{"formula": "orthorhombic Cs2Pt3Se4", "sg": "Fmmm, No. 69", "xc": "DFT (PBE)", "density [g/cm³]": 6.85, "energy above competing phases [meV/atom]": -21, "cohesive energy [eV/atom]": 3.89}
{"formula": "tetragonal Br3H8I5Sr8", "sg": "P4mm, No. 99", "xc": "r2SCAN+rVV10", "density [g/cm³]": 4.52, "energy above competing phases [meV/atom]": 3, "cohesive energy [eV/atom]": 3.39}
{"formula": "tetragonal Ag4Cu4O7", "sg": "I-4m2, No. 119", "xc": "DFT (r2SCAN)", "density [g/cm³]": 7.03, "energy above competing phases [meV/atom]": 104, "cohesive energy [eV/atom]": 3.54, "states at Fermi level [per eV per atom]": 0.13}
{"formula": "hexagonal AuInLa", "sg": "P-62m, No. 189", "xc": "DFT (r2SCAN)", "density [g/cm³]": 9.81, "energy above competing phases [meV/atom]": -44, "cohesive energy [eV/atom]": 4.12, "states at Fermi level [per eV per atom]": 0.44}
{"formula": "SOCl3", "sg": "P1", "xc": "r2SCAN+D4", "density [g/cm³]": 1.95, "energy above competing phases [meV/atom]": 39}
{"formula": "CsCl-type RuSc", "expt.": "density 7.4 g/cm³ (B2), a = 3.203 Å (CsCl type)", "xc": "DFT (PBEsol)", "density [g/cm³]": 7.631, "mean distance to the nearest neighbour [Å]": 2.743, "lattice constant a [Å]": 3.167, "mean distance from the Sc site to its 8 nearest neighbours [Å]": 2.743}
{"formula": "tetragonal Co11Si5V4", "sg": "I4/m, No. 87", "xc": "DFT (r2SCAN)", "density [g/cm³]": 7.46, "energy above competing phases [meV/atom]": -8, "cohesive energy [eV/atom]": 5.13, "states at Fermi level [per eV per atom]": 0.41}
{"formula": "Al3BAs4", "sg": "P-43m", "xc": "DFT (PBEsol)", "density [g/cm³]": 3.983, "mean distance to the nearest neighbour [Å]": 2.262, "lattice constant a [Å]": 5.465, "mean distance from Al to its 4 nearest neighbours [Å]": 2.447, "mean distance from B to its 4 nearest neighbours [Å]": 2.151}
{"formula": "SmIrSi3", "sg": "I4mm", "xc": "DFT (r2SCAN)", "density [g/cm³]": 8.14, "energy above competing phases [meV/atom]": -25, "states at Fermi level [per eV per atom]": 0.27}
{"formula": "monoclinic Cu3S8Ta2Tl3", "sg": "C2, No. 5", "xc": "r2SCAN+rVV10", "density [g/cm³]": 6.19, "energy above competing phases [meV/atom]": -7, "cohesive energy [eV/atom]": 4.55}
{"formula": "orthorhombic Br4PbSn", "sg": "Pmn21, No. 31", "xc": "optB86b-vdW", "density [g/cm³]": 5.92, "energy above competing phases [meV/atom]": 4}
{"formula": "orthorhombic HfRb2Se3", "sg": "Cmcm, No. 63", "case": "nonmagnetic calculation", "xc": "DFT (PBE)", "density [g/cm³]": 4.56, "cohesive energy [eV/atom]": 3.99}